DFT results

At the r2SCAN+rVV10 level, SrBi3O4Cl3 in I4mm shows a mean Bader charge (Sr) of 1.61 e, a mean Bader charge (Bi) of 1.89 e, a mean Bader charge (O) of -1.26 e and a mean Bader charge (Cl) of -0.75 e.
According to r2SCAN+rVV10, TaOF3 in P4_2/mnm has a mean Bader charge (Ta) of 3.18 e, a mean Bader charge (O) of -1.18 e and a mean Bader charge (F) of -0.67 e.
According to r2SCAN+U, VO2 in Pnma has a mean Bader charge (V) of 2.21 e and a mean Bader charge (O) of -1.10 e.
According to DFT-r2SCAN, Ti6O11(OH)2 in C2/m has a mean Bader charge (Ti) of 2.34 e, a mean Bader charge (O) of -1.18 e and a mean Bader charge (H) of 0.64 e.
According to DFT-r2SCAN, PbBi2CdO6 in R3 has a mean Bader charge (Pb) of 2.06 e, a mean Bader charge (Bi) of 1.92 e, a mean Bader charge (Cd) of 1.32 e and a mean Bader charge (O) of -1.20 e.
At the DFT-r2SCAN level, La2Cu15Al2 in R-3m shows a mean Bader charge (La) of 1.48 e, a mean Bader charge (Cu) of -0.32 e and a mean Bader charge (Al) of 0.96 e.
At the r2SCAN+rVV10 level, B6N6H10 in C2/c shows a mean Bader charge (B) of 2.20 e, a mean Bader charge (N) of -1.99 e and a mean Bader charge (H) of -0.13 e.
According to DFT-r2SCAN, Hf2IrZn in P4/mmm has a mean Bader charge (Hf) of 1.50 e, a mean Bader charge (Ir) of -1.99 e and a mean Bader charge (Zn) of -1.00 e.
According to r2SCAN+U, Sr7Mn4O15 in P2_1/c has a mean Bader charge (Sr) of 1.61 e, a mean Bader charge (Mn) of 1.96 e and a mean Bader charge (O) of -1.27 e.
At the r2SCAN+U+rVV10 level, Cs2CdMnCl6 in Fm-3m shows a mean Bader charge (Cs) of 0.87 e, a mean Bader charge (Cd) of 1.24 e, a mean Bader charge (Mn) of 1.47 e and a mean Bader charge (Cl) of -0.74 e.
According to r2SCAN+rVV10, CH2HgN5 in P21/c has a mean Bader charge (Hg) of 0.57 e, a mean Bader charge (C) of 1.60 e, a mean Bader charge (N) of -0.62 e and a mean Bader charge (H) of 0.48 e.
At the DFT-r2SCAN level, CaMg5Zn2 in Immm shows a mean Bader charge (Ca) of 1.34 e, a mean Bader charge (Mg) of 0.96 e and a mean Bader charge (Zn) of -3.07 e.
At the DFT-r2SCAN level, Tb3Ni19B10 in C2/m shows a mean Bader charge (Tb) of 1.62 e, a mean Bader charge (Ni) of -0.09 e and a mean Bader charge (B) of -0.32 e.
According to DFT-r2SCAN, BaZn2Sn2 in I4/mmm has a mean Bader charge (Ba) of 1.24 e, a mean Bader charge (Zn) of -0.20 e and a mean Bader charge (Sn) of -0.42 e.
According to DFT-r2SCAN, MgZr2Pt9 in P4/mmm has a mean Bader charge (Mg) of 1.65 e, a mean Bader charge (Zr) of 1.95 e and a mean Bader charge (Pt) of -0.62 e.
According to DFT-r2SCAN, Ag8In4Ga in Pmm2 has a mean Bader charge (Ag) of -0.19 e, a mean Bader charge (In) of 0.35 e and a mean Bader charge (Ga) of 0.09 e.